LDA predicts that MgYNi4 (space group F-43m) has an electronic density of states near the Fermi level (within about 0.2 eV) of 0.818 states/eV per atom.
r2SCAN+U predicts that CdV2(P2O7)2 (space group P-1) has a highest phonon frequency ω_max of 1302 cm⁻¹, a maximum ωLO(Γ) of 1292 cm⁻¹, a DOS-weighted average phonon frequency ωav of 505 cm⁻¹, a θD (from mean phonon frequency) of 969 K, a widest phononic band gap of 151 cm⁻¹ and a zero-point energy of 94.0 meV atom⁻¹.